Calculated properties

1. Sr6In5 (space group Immm): DFT (r2SCAN) Js 0.026 T, spin polarisation P(EF) -63 %